DFT results

When InTeI (P2_1/c, #14) is calculated with r2SCAN+rVV10, the mean Bader charge (In) is 0.91 e, the mean Bader charge (Te) is -0.43 e and the mean Bader charge (I) is -0.47 e. We ran r2SCAN on copper beryllium gallium sulfide (CuBe2GaS4) (I-42m, #121) and found that its calculated band gap is 2.5 eV. When Zn8Ta7O24(NSO3) (Pm, #6) is calculated with r2SCANh, the calculated band gap is 4.3 eV. When the (021) facet of potassium thallium gallium telluride (KTlGa2Te3) (C2/m, #12) is calculated with r2SCAN+rVV10, the surface energy is 0.3 J/m2.